With r2SCAN meta-GGA, we obtain for trigonal Zn2EuP2 (P-3m1, #164) a resistivity times mean free path along worst axis of 338 ×10⁻¹⁶ Ω m² and a spin polarisation of current of 100 %.
With r2SCAN meta-GGA, we obtain for monoclinic Au2Ag5Pd5 (C2/m, #12) a resistivity times mean free path along worst axis of 16.2 ×10⁻¹⁶ Ω m².
With r2SCAN meta-GGA, we obtain for monoclinic GaPd3La3 (C2/m, #12) a resistivity times mean free path along worst axis of 29.7 ×10⁻¹⁶ Ω m².
With r2SCAN meta-GGA, we obtain for tetragonal Ga3Au4AgSr2 (P-4m2, #115) a resistivity times mean free path along worst axis of 22.0 ×10⁻¹⁶ Ω m².
Calculations on ScNiRu2Ga4 (R-3m) with r2SCAN meta-GGA yield a resistivity times mean free path along worst axis of 42.6 ×10⁻¹⁶ Ω m².
Calculations on rhombohedral Pu7PBr12 (R-3, #148) with r2SCAN+U yield a resistivity times mean free path along worst axis of 211 ×10⁻¹⁶ Ω m² and a spin polarisation of current of 100 %.
Calculations on monoclinic AgBr2 (C2/m, #12) with r2SCAN+rVV10 yield a resistivity times mean free path along worst axis of 850 ×10⁻¹⁶ Ω m².
With r2SCAN meta-GGA, we obtain for orthorhombic GaAg5Sc6 (Cmmm, #65) a resistivity times mean free path along worst axis of 16.9 ×10⁻¹⁶ Ω m².